Computed values

Rb2HgF5 (space group P4/mmm) was studied in DFT (r2SCAN), where its volume of the unit cell (8 atoms) equals 166.1 Å³.
WScN$_3$ (space group C2/c, No. 15) was studied in DFT (r2SCAN), where its unit cell volume equals 558.8 Å³, its number of atoms in the cell equals 40 and its volume per atom equals 13.97 Å³.
NbMnB3 (space group Cmcm) was studied in DFT (r2SCAN), where its unit cell volume (Z = 4) equals 179.8 Å³.
AlGaO$_3$ (space group Cm, No. 8) was studied in MACE-MPA-0 (machine-learned potential), where its conventional cell volume (20 atoms) equals 205.7 Å³ and its volume per atom equals 10.29 Å³.
Au$_2$Cs$_3$F$_9$ (space group C2/m, No. 12) was studied in DFT (r2SCAN), where its cell volume V (Z = 2) equals 572.0 Å³.
Within DFT (PBEsol), SnInRh (space group Ima2, No. 46) is found to have a unit cell volume (Z = 4) of 232.3 Å³ and a volume per atom of 19.36 Å³.
Sc$_2$CBr$_2$ (space group P$\bar{3}$m1, No. 164) was studied in HSE06+D3, where its unit-cell volume (5 atoms) equals 95.40 Å³ and its volume per atom equals 19.08 Å³.
CPb$_3$ (space group P$\bar{4}$m2, No. 115) was studied in DFT (PBE), where its unit cell volume equals 116.0 Å³ and its number of formula units Z equals 1.
Pd$_3$NiLa$_2$Ge$_4$ (space group P$\bar{4}$m2, No. 115) was studied in DFT (r2SCAN), where its volume of the conventional unit cell (Z = 1) equals 190.0 Å³.
In$_2$CuO$_4$ (space group Fd$\bar{3}$m, No. 227) was studied in PET-OMat-S (machine-learned potential), where its unit cell volume (56 atoms) equals 741.3 Å³ and its volume per atom equals 13.24 Å³.
Pt$_8$GeSi$_7$ (space group Pm, No. 6) was studied in DFT (PBE), where its unit cell volume equals 249.1 Å³ and its number of formula units Z equals 1.
Within r2SCAN+rVV10, AuLa$_4$I$_5$ (space group C2/m, No. 12) is found to have a volume of the conventional unit cell (Z = 2) of 765.6 Å³.